Crystal; Symmetry; Theory; Result
trigonal CdPtTeO₆; P3̄1c, no. 163; r2SCAN+rVV10; total magnetic moment 0.00 μB/formula unit
monoclinic BiFe₂Cl₈; C2/m, no. 12; r2SCAN+U+rVV10; magnetic moment 0.00 μB/formula unit